* In3AlSb4 [I-42m]: HSE06 calculated band gap 0.83 eV
* K4Sc3Te8U [No. 166]: r²SCAN+rVV10 sizes of spin moments (with spin-orbit coupling, U) 2.57 μB, net spin moment (with spin-orbit coupling) 2.88 μB per formula unit
* manganese(IV) selenite [No. 14]: r²SCAN+U electron effective mass 1.40 m_e
* Ga4In2P5Sb [No. 8]: B1WC calculated band gap 0.62 eV
* Mg30CdZnO32 [P4/mmm]: r2SCAN density 3.90 g/cm³, energy above competing phases 17 meV/atom, cohesive energy 5.12 eV/atom
* Ba3Ga2Sn4 [No. 12]: r2SCAN field gradient Vzz (Ga) -3.42 ×10²¹ V/m², field gradient's asymmetry (Ga) 0.99, quadrupole coupling size (Ga) 14.1 MHz, highest NQR line (Ga) 8.14 MHz
* Fm-3m Au(110) on Pnma Sr3GeO(100): r²SCAN+rVV10 shortest distance across 2.52 Å, interface dipole 3.06 eV
* Bi2O5Ti [No. 36], (110) surface, Bi-terminated, with O beneath: r2SCAN tensile surface stress averaged over directions 0.3 N/m
* Cu2NiSn4 [No. 166], on the lattice of AuCu2Sn4: r2SCAN density of states within about 0.2 eV of the Fermi level 0.429 states/eV per atom
* CuPtSe4 [No. 12]: r²SCAN+rVV10 density 8.24 g/cm³
* S3SiTl2 [No. 2], silicon self-interstitial: r²SCAN+rVV10 with HSE06 band edges (remark: further charges may be stable) zero phonon line (electron capture at charge +2) 1.50 eV, relaxation energy (electron capture at charge +2) 0.33 eV, mean phonon energy (electron capture at charge +2) 26 meV, lower bound on the Huang Rhys factor (electron capture at charge +2) 12.9, classical barrier to nonradiative capture (electron capture at charge +2) 1.03 eV, emission peak if radiative (electron capture at charge +2) 1.17 eV
* Al3AsS3 [No. 186]: r²SCAN+rVV10 density 2.76 g/cm³, cohesive energy 4.38 eV/atom
* Cu3In2 [No. 12]: PET-OMAD-S (machine-learned potential) (remark: doubtful: it relaxed to a cell whose proportions differ from the given one's by over 8%) bulk modulus 79 GPa
* AgMgSrZn [No. 160]: r2SCAN width of hyperbolic range 0.00 eV, mean interband ε2 from 800 to 2500 nm 20
* Ta5Ge2.25Ga0.75 [No. 140], random solid solution: r2SCAN mixing energy -5.5 meV/atom, interaction parameter -0.078 eV per shared site, density 14.1 g/cm³, volume above Vegard's law -0.1 %
* ordered Ni3In0.5Al0.5 [No. 123]: r2SCAN bulk modulus 186 GPa